## Ag8OF3 (space group P-3m1)
SevenNet-l3i5 (machine-learned potential) results
cell volume V (12 atoms): 186.1 Å³
volume per atom: 15.51 Å³

## titanium aluminide (space group Pmma)
r2SCAN meta-GGA results
cell volume V: 64.08 Å³
number of atoms in the cell: 4
volume per atom: 16.02 Å³

## Rb10Au4O3 (space group I4/mmm)
r2SCAN meta-GGA results
cell volume V: 1184 Å³
number of atoms in the cell: 34
volume per atom: 34.82 Å³

## BaSrF4 (space group P-6)
r2SCAN meta-GGA results
cell volume V: 292.9 Å³
number of formula units Z: 3